Simulation summary

formula & space group & method & result \\
\hline
AlCoRhNi & Pmmm, orthorhombic & N12 & conventional cell volume 47.71 Å³; number of atoms in the cell 4; volume per atom 11.93 Å³ \\
Sc$_3$PtGe$_3$ & C2/m, monoclinic & r2SCAN meta-GGA & conventional cell volume 517.2 Å³; number of formula units Z 4 \\
SiSn & I-4, tetragonal & BEEF-vdW & conventional cell volume (20 atoms) 556.9 Å³ \\
MgCdZn$_4$S$_6$ & Cm, monoclinic & r2SCAN meta-GGA & conventional cell volume 503.3 Å³; number of formula units Z 2 \\
SnGeSi$_2$O$_8$ & P2/m, monoclinic & rigid-ion Morse (force field) & conventional cell volume 113.4 Å³; number of formula units Z 1 \\
EuHCl & P4/nmm & r2SCAN meta-GGA & conventional cell volume (6 atoms) 111.5 Å³; volume per atom 18.59 Å³ \\
FeSi-type osmium monosilicide & P2$_1$3, cubic & HSEsol & conventional cell volume (Z = 4) 104.8 Å³ \\
KLuSe$_2$ & P-3m1, trigonal & DFT (PBEsol) & conventional cell volume (4 atoms) 109.6 Å³ \\
KHg$_2$F$_6$ & R32, rhombohedral & r2SCAN meta-GGA & conventional cell volume (hexagonal axes) 494.6 Å³; number of formula units Z 3; volume per atom 18.32 Å³ \\
Nb$_2$Ti$_2$C$_3$N & I4/mmm, tetragonal & DFT (PBEsol) & conventional cell volume (16 atoms) 166.1 Å³ \\
Sc$_3$Zr$_3$N$_2$S$_4$ & P-6m2, hexagonal & r2SCAN meta-GGA & conventional cell volume (Z = 1) 187.7 Å³ \\
Ag6MgMo10O33 & P1 & r²SCAN+U & conventional cell volume (Z = 1) 683.5 Å³ \\
CaTe (calcium telluride) & P6$_3$/mmc, hexagonal & HSE06 hybrid DFT & conventional cell volume 131.2 Å³; number of atoms in the cell 4 \\
K$_8$SnSb$_4$ & Fd-3m, cubic & r2SCAN meta-GGA & conventional cell volume (104 atoms) 4370 Å³; volume per atom 42.02 Å³ \\
CuZnF5 & P21/c & r2SCAN meta-GGA & conventional cell volume 322.6 Å³; number of formula units Z 4 \\
NbMo$_3$Ru$_4$ & P-6m2, hexagonal & HSE06 hybrid DFT & conventional cell volume 116.4 Å³; number of formula units Z 1 \\